PBE+D3(BJ) predicts that cubic CaCl2 (Fm-3m, #225) has a Poisson's ratio (Voigt–Reuss–Hill average) of 0.347, a polycrystalline longitudinal elastic wave velocity vl of 4.990 km s⁻¹, a transverse acoustic velocity vT in polycrystalline form of 2.417 km s⁻¹ and a Debye characteristic temperature from elastic data of 278.1 K.